Within r2SCAN+rVV10, TiAl3-type VPd3 is found to have a mean density of states in a window of roughly ±0.2 eV centred on EF of 0.808 states/eV per atom, a mean Fermi velocity ⟨vF⟩ of 3.343 10⁵ m/s, an electron spin polarization in an energy window around EF of 43.34 % and a largest atomic spin magnetic moment of 1.448 μB.

Sc2WC2 [C2/c, #15] was studied in a learned potential, Reuss's bound at 300 K, on a structure that the potential relaxed and DFT didn't, where its Reuss bulk modulus at 300 K from a machine-learning interatomic potential equals 153.4 GPa.

Within r2SCAN-L, LiSn2Cl5 [P1] (+3% biaxial strain in the (001) plane, other dimensions held) is found to have a hole conductivity effective mass (directional harmonic mean) of 1.308 m0.

CSi5 [Imm2] was studied in DFT (LDA), where its mean density of states in a window of roughly ±0.2 eV centred on EF equals 0.066 states/eV per atom.